| Crystal | Symmetry | Functional | Result |
|---|---|---|---|
| Rb5YBi4Te2Se8 | No. 166 | r²SCAN+rVV10 | cell volume (hexagonal axes) 1964 Å³; number of atoms in the cell 60 |
| magnesium bismuthate | No. 136 | r²SCANh | cell volume (Z = 2) 225.5 Å³; volume per atom 12.53 Å³ |
| intermetallic Zr2PdAl | No. 123 | PBEsol | cell volume V 72.45 Å³; number of formula units Z 1; volume per atom 18.11 Å³ |
| Na2CdCl2Br2 | No. 139 | r2SCAN | volume of the conventional unit cell 405.1 Å³; number of formula units Z 2 |
| Cu2Ga2TaSe5 (copper gallium tantalum selenide) | No. 2 | r²SCAN+rVV10 | conventional cell volume 1727 Å³; number of atoms in the cell 80 |
| BaNi4F12 (barium nickel fluoride) | No. 139 | r2SCAN | unit cell volume 470.9 Å³; number of formula units Z 2 |
| La3BiS6 (lanthanum bismuth sulfide) | No. 148 | r²SCAN+rVV10 | conventional cell volume (hexagonal axes, 60 atoms) 1764 Å³ |
| Li4CaN2 | I41/amd | PBEsol+D3 | unit cell volume 351.7 Å³; number of formula units Z 4 |
| ordered Cs0.5Na0.5MgSb | No. 164 | HSE06 | conventional cell volume (6 atoms) 195.1 Å³; volume per atom 32.52 Å³ |
| intermetallic Mn4CuZnAl2 | No. 123 | r2SCAN | cell volume (Z = 1) 112.0 Å³ |
| PdSi3 (palladium silicide) | No. 63 | r2SCAN | unit cell volume (Z = 40) 2926 Å³ |
| BaCrO3 | P63/mmc | r2SCAN | unit cell volume 136.8 Å³; number of atoms in the cell 10 |
| Pt5Te6 | R-3m | r²SCAN+D4 | unit cell volume (hexagonal axes) 777.8 Å³; number of formula units Z 3; volume per atom 23.57 Å³ |
| Zn4TeSSe2 | Pm | PBEsol | volume of the conventional unit cell 183.2 Å³; number of formula units Z 1 |
| ordered In0.25Al0.75P | No. 121 | PBEsol | cell volume V 344.8 Å³; number of atoms in the cell 16 |
| intermetallic CoInAl2 | No. 63 | HSE03 | unit cell volume 253.1 Å³; number of atoms in the cell 16 |
| Ti3CoPd2Ge3 | Amm2 | PET-MAD-S 1.6 (machine-learned potential) | unit cell volume 267.2 Å³; number of atoms in the cell 18 |
| GaSc3N4 (gallium scandium nitride) | No. 25 | WC | cell volume V 102.0 Å³; number of formula units Z 1 |
| body-centered cubic magnesium metal | - | r2SCAN | conventional cell volume 44.80 Å³; number of atoms in the cell 2; volume per atom 22.40 Å³ |
| chalcopyrite-ordered GaInAs2 | - | PBEsol | conventional cell volume 404.6 Å³; number of formula units Z 4; volume per atom 25.29 Å³ |
| HfGeTe4 | No. 36 | vdW-DF3-opt2 | conventional cell volume 698.2 Å³; number of atoms in the cell 24; volume per atom 29.09 Å³ |
| fcc copper | - | PBE | unit-cell volume (4 atoms) 47.66 Å³; volume per atom 11.91 Å³ |
| Cu2In2O5 (copper indium oxide) | No. 18 | r²SCAN+U | unit cell volume (Z = 2) 215.8 Å³ |
| intermetallic Sc5AuCu4 | No. 123 | r2SCAN | volume of the unit cell 174.5 Å³; number of atoms in the cell 10 |